First-principles data

Ca5CdO6 in C2/m by r2SCAN -> energy above the ground-state hull 0.0 meV atom⁻¹, energy of cohesion 5.28 eV per atom, mass density 4.16 g/cc
C₉H₁₈N₂O₃S in P2₁ by r2SCAN+rVV10 -> minimum H–N interatomic distance 1.01 angstrom, minimum C–H interatomic distance 1.09 angstrom, minimum C–O interatomic distance 1.24 angstrom, minimum O–S interatomic distance 1.44 angstrom, distance between nearest carbon atoms 1.52 angstrom
cesium rubidium sodium selenide (CsRbNa₂Se₂) in P4mm by PBEsol -> directionally averaged hole effective mass (harmonic mean) 1.055 m_0, Voigt–Reuss–Hill shear modulus 10.16 GPa, polycrystalline Young's modulus (Hill) 26.13 GPa, elastic tensor component C11 37.80 GPa, elastic tensor component C12 7.30 GPa
barium titanium iridium oxide (Ba₄TiIrO₈) in Cmmm, iridium-193 Mössbauer spectra by r2SCAN -> iridium isomer shift referenced to metallic iridium -1.11 mm/s
HfZrTi2N4 in Pmm2 by PBEsol -> lowest zone-centre optic mode frequency (negative when imaginary) 151.5 cm^-1, electron-phonon coupling parameter 0.325, mean free path of electrons at 300 K 9.578 nm
BaSrCa2Si2 in Pmn21 by HSE06 -> lowest zone-centre optic mode frequency (negative when imaginary) 60.28 cm^-1
lithium cobalt fluoride (Li₂CoF₅) in C2/c by r2SCAN+U -> m*_DOS (electrons) 38 m_0, 300 K effective density of conduction-band states N_C 5.9e+21 cm⁻³, energy of the next same-spin conduction band above the lowest conduction band 0.00 eV, hole effective mass 25 m_0, density-of-states mass m_d* for holes 17 m_0, N_v at 300 K 1.8e+21 cm⁻³
Pnnm RuSb2(110) on Ia-3 Dy2O3(110) by r2SCAN+rVV10 with HSE06 band edges (remark: 4f levels left out) -> valence band step from the substrate to the film 2.58 eV, conduction band step from the substrate to the film -2.39 eV
CoZn₁₃ intermetallic in C2/m by r2SCAN -> shear modulus G 46.5 GPa, elastic modulus (E) 121 GPa, Poisson's ratio (μ) 0.30, mass density 7.81 g/cc, bulk modulus B 102 GPa, universal elastic anisotropy index 0.84
titanium platinum nitride (Ti₂PtN) in R3̄m, in the Ti₂RhN lattice by r2SCAN (remark: doubtful) -> intraband plasma energy for polarisation parallel to the c axis 2.243 eV
gallium aluminum antimonide (GaAlSb₂) in R3m, gap: own, wavelength: 365, period: 100, width: 30, height: 150 by Meep, on r2SCAN+rVV10 -> polarization extinction ratio (PER) of the wire grid at 365 nm 45.7 dB, wire-grid transmission for the passed polarisation at 365 nm 53 %
LaPt2B in P6222 by r2SCAN -> sum of the elastic compliance constants s11 and s12 at 0 K 6.50 1/TPa, elastic compliance S13 at 0 K -4.72 1/TPa, elastic compliance S33 at 0 K 13.5 1/TPa
Eu₄Sb₂O in I4/mmm by r2SCAN+rVV10 -> μ_0M_s 1.67 T, spin polarization at the Fermi level 99 %
Co₃(AsO₄)₂ (cobalt arsenate) in P2₁/c by r2SCAN+U -> shear modulus G 57 GPa, elastic modulus (E) 149 GPa
NbVRu intermetallic in P4/nmm by r2SCAN -> reflectance (λ = 450 nm) 62 %, reflectance (λ = 550 nm) 60 %, reflectance (λ = 633 nm) 56 %, reflectance (λ = 650 nm) 56 %
iridium germanide (Ir₃Ge₇) in Im3̄m by r2SCAN -> total DOS at the Fermi energy calculated with SOC 0.13 per eV per atom
C17H12Cl2FeO in P-1 by r2SCAN+rVV10 -> Fe 3d orbital occupancy per atom 6.7, occupied Fe 3d band centre relative to the VBM -0.59 eV, H 1s orbital occupancy per atom 0.7, occupied H 1s band centre relative to the VBM -6.86 eV, C 2p orbital occupancy per atom 2.8, occupied C 2p band centre relative to the VBM -5.44 eV
AgInCr4Se8 in F-43m, (110) surface, ending in half a plane of Se over AgInCr2Se4, from the bulk band edges by r2SCAN -> surface ionisation energy 5.88 eV
P-31m CdAs2O6(10-11) on P-3m1 SnS2(0001) by r2SCAN+rVV10 -> separation work 0.307 J/m2, shortest film–substrate distance 2.87 angstrom, interface dipole 0.364 eV
NiSn₂Te₂F₂ in P4̄m2 by r2SCAN -> L* value 68, a* (CIELAB colour) 0.00, yellowness (b*) -3, CIELAB chroma 3
CaNpO₄ (calcium neptunate) in C2/m by r2SCAN+U -> maximum local magnetic moment 0.98 μ_B, μ_0M_s 0.15 T, magnetic energy difference ΔE = E_other − E_FM (lowest-energy other order) 2 meV per magnetic atom
BeNa₂GeO₄ in I4̄ by r2SCAN -> elastic tensor component C13 72.99 GPa, elastic tensor component C33 90.08 GPa, elastic tensor component C44 70.03 GPa, Poisson's ratio (Hill) 0.283, polycrystalline longitudinal elastic wave velocity v_l 6.537 km s⁻¹, transverse elastic wave velocity in the polycrystal 3.594 km s⁻¹
ZrCu2Zn10 in Fmmm by r2SCAN -> reflectance (λ = 450 nm) 53 %, reflectance (λ = 550 nm) 52 %, reflectance (λ = 633 nm) 56 %, reflectance (λ = 650 nm) 58 %
strontium yttrium sulfide (SrY₂S₄) in Fd3̄m by r2SCAN+rVV10 -> heat of formation -2.38 eV per atom
LaPtZn₂ intermetallic in Cmcm by r2SCAN -> unscreened plasma frequency 3.74 eV, Fermi-surface rms average of v_F 4.95 ×10⁵ m/s, bulk resistivity × electron mean free path 18.5 ×10⁻¹⁶ Ω m², minimum plasma frequency 2.92 eV, maximum plasma frequency 4.61 eV, resistivity × MFP along the best axis 12.9 ×10⁻¹⁶ Ω m²
NiV₂O₆ (nickel metavanadate) in C2/m by r2SCAN+U+rVV10 -> shear modulus G 54 GPa, elastic modulus (E) 138 GPa
calcium phosphide (CaP₂) in P2₁/c, hole-type charge carriers by r2SCAN with spin–orbit coupling (remark: The undoped crystal's own electrons and holes change the coefficient by 10 μV/K or more up to 10¹⁸ per cm³ at 900 K, and the second set's often at heavier doping and lower temperature too. Those values hang on the gap, and on giving electrons and holes the same relaxation time. r2SCAN usually makes a gap too narrow. HSE06 gives these bands a gap of 1.52 eV) -> thermopower S with 1e+18 carriers/cm³ at 600 K 569 uV/K, thermopower S with 1e+19 carriers/cm³ at 600 K 372 uV/K, thermopower S with 1e+20 carriers/cm³ at 600 K 186 uV/K, thermopower S with 1e+21 carriers/cm³ at 600 K 68 uV/K
Zn₄TeSe₃ in P4̄3m by r2SCAN+rVV10 -> average on-site IFC (Zn) 98 N/m, average on-site IFC (Te) 151 N/m, average on-site IFC (Se) 135 N/m
Ca₃SiO in Imma, Si 2p3/2 core level by HSE06 -> electron binding energy with the valence band edge E_v taken as zero 98.08 eV
Mn₄Zn₉ intermetallic in I4̄3m by r2SCAN -> B_0 86 GPa
gallium tin oxide (Ga₄SnO₇) in Pmn2₁ by r2SCAN -> shear modulus G 25.6 GPa, elastic modulus (E) 64.2 GPa, Poisson's ratio (μ) 0.25, mass density 4.84 g/cc, bulk modulus B 41.7 GPa, universal elastic anisotropy index 0.77
SnNb₃(PO₄)₆ in R3 by r2SCAN -> minimum P–O interatomic distance 1.51 angstrom, minimum Nb–O interatomic distance 1.95 angstrom, minimum Sn–O interatomic distance 2.02 angstrom